We ran r2SCAN meta-GGA on orthorhombic Bi2CdNpO8 in Cmmm, no. 65 and found that its size of the spin moment per neptunium atom with spin-orbit interaction included is 0.97 Bohr magnetons and its net spin moment μ_S from a spin-orbit calculation is 1.08 μB per formula unit.